Formula & Symmetry & Theory & Remark & Result \\
\hline
rutile SnO$_{2}$ & No. 136 & r2SCAN+SOC & - & 900 K intrinsic carrier concentration 7e+14 cm^-3 \\
Li$_{2}$BaCd$_{2}$Ge$_{2}$ & No. 166 & r2SCAN+SOC & The undoped crystal's own electrons and holes change the coefficient by 10 μV/K or more up to 10²¹ per cm³ at 300 K, up to 10²¹ at 600 K and up to 10²¹ at 900 K, and the second set's often at heavier doping and lower temperature too. Those values, of which some even have their sign reversed, hang on the overlap, and on giving electrons and holes the same relaxation time. r2SCAN can close a real gap. HSE06 gives these bands no gap & 300 K intrinsic carrier concentration 9.7e+20 cm^-3; 600 K intrinsic carrier concentration 1e+21 cm^-3; 900 K intrinsic carrier concentration 1.1e+21 cm^-3 \\
cinnabar-type HgSe & - & HSE06+SOC & - & 900 K intrinsic carrier concentration 1.7e+16 cm^-3 \\
Ag$_{2}$Bi$_{2}$O$_{2}$SeS & No. 99 & HSE06+SOC & - & 600 K intrinsic carrier concentration 5.3e+15 cm^-3; 900 K intrinsic carrier concentration 2.4e+17 cm^-3 \\